DFT results

* monoclinic Sr₂YAgSe₄ in P2/m, monoclinic: PBEsol unit-cell volume (Z = 1) 209.7 Å³
* GdFe3Al9 in C2/m: r2SCAN cell volume V (Z = 2) 393.4 Å³
* rhombohedral Cu₃ScS₃ in R3̄, rhombohedral: HSE06 unit cell volume (hexagonal axes, Z = 6) 695.9 Å³
* 1T-PtS₂: GFN1-xTB (tight binding) (remark: doubtful: it relaxed to a cell whose proportions differ from the given one's by over 8%) unit cell volume (Z = 1) 48.34 Å³, volume per atom 16.11 Å³
* h-YMnO₃ in P6₃cm, hexagonal: PBEsol unit cell volume (Z = 6) 362.4 Å³, volume per atom 12.08 Å³
* Sc6Hf2CrC8 in P-31m: r2SCAN unit cell volume 219.3 Å³, number of atoms in the cell 17, volume per atom 12.90 Å³
* tetragonal ZnSc₂SnN₄ in I4̄, tetragonal: PET-MAD-S 1.6 (machine-learned potential) cell volume V (16 atoms) 223.7 Å³
* tetragonal Zr₂PdAs₃ in P4̄m2, tetragonal: r²SCAN+SOC volume of the conventional unit cell (Z = 1) 113.4 Å³
* trigonal NbMoN in P3m1, trigonal: r2SCAN cell volume 38.86 Å³, number of atoms in the cell 3
* tetragonal RbCrSe in P4/nmm, tetragonal: r2SCAN unit cell volume 161.5 Å³, number of formula units Z 2
* tetragonal TlBa₂NbO₆ in I4/m, tetragonal: HSE06 conventional cell volume 295.6 Å³, number of atoms in the cell 20, volume per atom 14.78 Å³
* orthorhombic Hf₂Zr₂TaNbN₆ in Amm2, orthorhombic: PBEsol cell volume 269.5 Å³, number of formula units Z 2, volume per atom 11.23 Å³
* Mg3BN3 in P63/mmc: HSE06 volume of the unit cell (Z = 2) 173.2 Å³, volume per atom 12.37 Å³
* cubic CaScRuH₆ in F4̄3m, cubic: r2SCAN cell volume 334.1 Å³, number of formula units Z 4
* monoclinic C₃Br₃N₃ in C2/c, monoclinic: HSE06+D3(BJ) conventional cell volume 682.8 Å³, number of formula units Z 4, volume per atom 18.97 Å³
* BaCaAuSi3 in Fmmm: r2SCAN volume of the unit cell (48 atoms) 1151 Å³, volume per atom 23.97 Å³
* YCu4Al2 in I4/mmm: SevenNet-l3i5 (machine-learned potential) volume of the unit cell 210.8 Å³, number of atoms in the cell 14
* orthorhombic Zn₂GaO₂(BO₃) in Pbam, orthorhombic: HSE06 volume of the conventional unit cell (Z = 4) 344.9 Å³, volume per atom 9.580 Å³
* ZnSnO3 in C2/m: MACE-MPA-0 (machine-learned potential) unit-cell volume 282.3 Å³, number of formula units Z 4, volume per atom 14.12 Å³
* monoclinic CaLu₅Sc₅SiO₁₈ in Cm, monoclinic: r²SCAN0 cell volume V (Z = 2) 753.0 Å³
* hexagonal Hf₄AlC₃ in P6₃/mmc, hexagonal: r2SCAN unit cell volume 233.1 Å³, number of formula units Z 2
* rhombohedral CaZnCdTeO₆ in R3, rhombohedral: LDA volume of the unit cell (hexagonal axes) 356.7 Å³, number of atoms in the cell 30
* LiNbO3-type PbNiO₃: r2SCAN unit cell volume (hexagonal axes, 30 atoms) 350.7 Å³
* tetragonal Ba₂ZrTiO₆ in I4/mmm, tetragonal: PBEsol cell volume 270.2 Å³, number of formula units Z 2, volume per atom 13.51 Å³